Computed values

crystal, symmetry, method, result
alpha-Ta5Si3, -, r2SCAN meta-GGA, conventional cell volume 505.0 Å³; number of formula units Z 4; volume per atom 15.78 Å³
Zr2PdAu3Al2, P3m1, r2SCAN meta-GGA, conventional cell volume 144.8 Å³; number of atoms in the cell 8